DFT results

r²SCAN predicts that AlCaMgSr (F-43m) has an average Bader charge of Sr of 1.17 e, an average Bader charge of Ca of 1.27 e, an average Bader charge of Mg of -0.45 e and an average Bader charge of Al of -1.99 e.
DD-r2SCANH with spin-orbit coupling predicts that AlLaMgTe4 (I-4) has a calculated electronic band gap of 1.81 eV.
r²SCAN gives HfW (Cmmm) a ρ of 16.55 g/cm^3, a formation energy with respect to competing phases of 344 meV atom⁻¹, a cohesive energy of 6.95 eV/atom and a D(EF) of 1.13 per eV per atom.
r2SCAN with HSE06 band edges predicts that a N atom occupying a S lattice site in stannite Ag2S4SnZn has an ε(0/−) − Ev of 0.84 eV and an Ec − ε(0/−) of 0.50 eV.
r²SCAN gives Pd7Si4Zr3 (C2/m) a ρλ figure of merit along the worst transport axis of 29.3 ×10⁻¹⁶ Ω m².
r²SCAN gives C2Cr3Fe3Ta6 (Imm2) an E_form of -0.25 eV/atom.
r2SCAN with HSE06 band edges predicts that Sn on In's site in In2TeO6 (P321) (site 3f at 0.71 0 0.5, in the growth that favours it most) has a formation energy at the VBM for charge state +1 of -2.57 eV and a formation energy at the VBM for charge state 0 of 0.49 eV.
r2SCAN with HSE06 band edges gives a C atom occupying an O lattice site in Au3O6Sc (P-1) (Wyckoff 2i, x = 0.18, y = 0.14, z = 0.65, at equilibrium with the decomposition phases) (remark: further charges may be stable) a formation energy at the VBM for charge state 0 of 7.21 eV, a formation energy at the VBM for charge state -1 of 8.79 eV and a formation energy at the VBM for charge state -2 of 10.83 eV.